{"formula": "NaBeAs", "sg": "P63/mmc", "case": "electrons", "xc": "r2SCAN + SOC", "maximum S²σ/τ at 600 K [×10¹⁰ W/(m K² s)]": 82, "maximum S²σ/τ at 900 K [×10¹⁰ W/(m K² s)]": 130}
{"formula": "BaBiPuO6", "sg": "P-31c", "xc": "DFT-r2SCAN", "m_e* (∥ ab) [m_0]": 13}